ZnGeN2 (R3m) was studied in HLE16, where its computed Eg equals 0.00 eV. In the lab, ZnGeN2 (Pna21) shows a band gap of 3.3 eV (approximate value).

La2(SeO4)3 (R-3c) was studied in r2SCAN, where its computed Eg equals 5.25 eV.

Sc2Se2Te (Immm, No. 71) (+1% biaxial strain in the (100) plane) was studied in GW (G0W0@r2SCAN), where its computed Eg equals 1.85 eV.

Within HSE06, NaLiY2Cl8 (Cmmm, No. 65) is found to have a computed Eg of 5.27 eV.

Y4ZrCu (P4/mmm) was studied in HSE06, where its computed Eg equals 0.00 eV.

Within HSE03, Sc3InN4 (I4/mmm, No. 139) (at 6 GPa) is found to have a computed Eg of 1.35 eV.

AgSnTlS3 (Cmcm, No. 63) (+1.6% biaxial strain in the (001) plane, other dimensions held) was studied in PBEsol (remark: doubtful: the gap is so narrow that the bands may be crossed or inverted), where its computed Eg equals 0.03 eV.

Pb4GeSn3 (P2, No. 3) was studied in HSE06, where its computed Eg equals 0.00 eV.